Simulation summary

rhombohedral YRhAl$_4$Ge$_2$ in #166
functional: r2SCAN
Rh–Al nearest-neighbor distance: 2.50 Å
Al–Ge nearest-neighbor distance: 2.57 Å
Y–Ge nearest-neighbor distance: 2.94 Å

orthorhombic Ti$_2$Zn$_5$Al in #55
functional: r2SCAN
n(Ti 3d) per atom summed over filled states: 3.4
centre of gravity of the occupied Ti 3d states with respect to the Fermi energy: -1.24 eV
n(Zn 3d) per atom summed over filled states: 9.9
centre of gravity of the occupied Zn 3d states with respect to the Fermi energy: -7.24 eV
n(Al 3p) per atom summed over filled states: 3.0
centre of gravity of the occupied Al 3p states with respect to the Fermi energy: -3.27 eV

tetragonal SrCoSi in #129
functional: r2SCAN
bulk modulus B: 42 GPa

NbSn on amorphous HfO2
functional: r2SCAN
remark: a learned potential made the glass
Φ$_m$ of the separated electrode: 4.37 eV
unrelaxed W$_{sep}$: 0.661 J/m^2

monoclinic Rh$_2$Te$_2$BrCl in #8
functional: r2SCAN+rVV10
effective mass of electrons along the ab-plane normal: 0.40 m₀
conduction-band effective mass along b: 0.41 m₀
m$_e$*[100]: 0.82 m₀

cubic U$_4$Tc$_7$Ge$_6$ in #229
functional: r2SCAN
mean Bader atomic volume of uranium: 18.7 Å^3
mean Bader atomic volume of technetium: 16.6 Å^3
mean Bader atomic volume of germanium: 16.2 Å^3

tetragonal Rb$_2$K$_2$OCl$_2$ in #139
functional: r2SCAN+rVV10 shifted to the HSE06 gap
static index of refraction (electronic only): 1.58
high-frequency dielectric constant: 2.49
589 nm refractive index: 1.63
long-wavelength Δn: 0.055
Δn at 589 nm: 0.057
direct absorption onset at α = 1 μm⁻¹: 2.59 eV

La2NiGa8 in P4/mmm
functional: r2SCAN
absorption cross section per unit volume of a small sphere in water from 400 to 700 nm: 13 μm²/μm³
absorption cross section per unit volume of a small sphere in water from 700 to 1350 nm: 3.6 μm²/μm³

cubic BaTa$_2$O$_6$ in #225
functional: HSE06
ΔE$_f$: -3.05 eV atom⁻¹

NaAgF2 in P63/mmc
functional: PET-MAD-S 1.6 (machine-learned potential)
G$_H$: 17.14 GPa
isotropic Young's modulus in the Voigt–Reuss–Hill (VRH) scheme: 46.90 GPa
elastic tensor component C$_{11}$: 76.99 GPa
elastic tensor component C$_{12}$: 40.44 GPa
elastic tensor component C$_{13}$: 51.32 GPa
elastic tensor component C$_{33}$: 108.9 GPa

orthorhombic Ag$_2$ScAsSe$_4$ in #74
functional: r2SCAN
C$_{44}$: 24.1 GPa
C$_{55}$: 23.8 GPa
C$_{66}$: 30.7 GPa

orthorhombic CsYAgTe$_3$ in #63
functional: optB86b-vdW
ΔE$_f$: -0.96 eV atom⁻¹

RuCuO$_4$, (010) thin film, t$_{film}$ ≈ 9 Å, surface ∥ parent {100}_tet
functional: HSE06
DOS within ~0.2 eV of E$_F$: 0.228 states/eV per atom

tetragonal BaInGeF in #129
functional: HSE06 + spin-orbit coupling
Seebeck coefficient S (undoped, DOS scattering, 600 K): -12 uV/K
Seebeck coefficient S (undoped, DOS scattering, 900 K): -16 uV/K

tetragonal SnS in #129, input structure: Cmce, No. 64
functional: rev-vdW-DF2
ΔE$_f$: -0.47 eV atom⁻¹
experiment: SnS (Pnma): formation enthalpy -100 kJ/mol (298 K)

monoclinic B$_4$C in #8, P at the C position, under growth conditions most conducive to the defect, on the 2a site at (0.2, 0, 0.99)
functional: r2SCAN with HSE06 band edges
formation energy with the Fermi level at midgap: 2.53 eV

monoclinic Na$_2$PbRh$_2$O$_6$ in #12
functional: r2SCAN
DOS effective mass m$_d$* of the conduction band: 0.72 m₀
CB effective density of states at 300 K: 1.5e+19 cm⁻³
splitting between the lowest and second-lowest conduction bands: 1.12 eV
hole effective mass m$_p$*: 4.2 m₀
density of states effective mass of holes: 5.9 m₀
hole effective density of states (Nv) at 300 K: 3.6e+20 cm⁻³

orthorhombic CaRu$_2$O$_5$ in #55
functional: r2SCAN
theoretical density: 5.81 g/cc
E$_{compound}$ − E$_{competing}$ phases: 81 meV per atom
E$_{coh}$: 5.27 eV atom⁻¹

Cs3BiSc2Te6 in C2/m
functional: r2SCAN+rVV10
calculated minimum direct band gap with spin-orbit coupling: 1.48 eV

trigonal LaPrGeCl$_2$ in #156
functional: r2SCAN+rVV10
Pr–Cl nearest-neighbor distance: 2.93 Å
La–Cl nearest-neighbor distance: 2.94 Å
Pr–Ge nearest-neighbor distance: 3.03 Å

rhombohedral LuSF in #166
functional: r2SCAN
mean Lu on-site force constant: 163 N/m
mean S on-site force constant: 122 N/m
mean F on-site force constant: 121 N/m

tetragonal NbMoO$_4$(100) in #119, film 6.0 angstroms in thickness
functional: HSE06
work function Φ: 4.07 eV

Sr4PbTe5 in I4/m
functional: HSE06
calculated electronic band gap: 2.38 eV

rhombohedral LiSc$_2$TaO$_6$ in #146, (0001) in-plane biaxial strain of +0.75%
functional: r2SCAN
lowest optical-branch frequency at the BZ center (negative for an imaginary mode): 159.9 cm-1

rhombohedral Ba$_3$PaO$_6$ in #148
functional: r2SCAN
mean Bader charge on barium atoms: 1.57 e
mean Bader charge on protactinium atoms: 2.90 e
mean Bader charge on oxygen atoms: -1.27 e

rhombohedral CuAgSn$_6$ in #148
functional: SevenNet-l3i5 (machine-learned potential)
remark: without LO-TO splitting
highest phonon wavenumber at q = 0 (without LO–TO splitting): 153 cm-1

monoclinic PbHBrF$_2$ in #11
functional: r2SCAN
effective mass of holes in the a direction: 0.34 m₀
hole effective mass along [010]: 2.0 m₀
m$_h$* (⊥ ab plane): 30 m₀

orthorhombic K$_2$ZnO$_2$ in #72
functional: HSE06
calculated smallest direct gap: 3.62 eV
theoretical density: 3.44 g/cc
E$_{compound}$ − E$_{competing}$ phases: -16 meV per atom
experiment: density 3.45 g/cm³ (single crystal, X-ray density)

monoclinic RbTi$_2$Br$_9$ in #13, interstitial H atom
functional: r2SCAN+rVV10 with HSE06 band edges
unpaired-spin count for q = +1: 0.00
unpaired-spin count for q = 0: 1
unpaired-spin count for q = -1: 2

monoclinic HfZrTiNi$_2$Pd$_2$As$_4$ in #6
functional: r2SCAN
mean Bader charge on hafnium atoms: 1.73 e
mean Bader charge on zirconium atoms: 1.60 e
mean Bader charge on titanium atoms: 1.45 e
mean Bader charge on nickel atoms: -0.15 e
mean Bader charge on palladium atoms: -0.48 e
mean Bader charge on arsenic atoms: -0.88 e

tetragonal HfRhPt$_2$ in #123
functional: r2SCAN
volume: 15.7 Å3/atom

eta-AuSn$_4$(010) in #68, top layer 2 Sn, then Au
functional: r2SCAN
surface formation energy: 0.42 J/m^2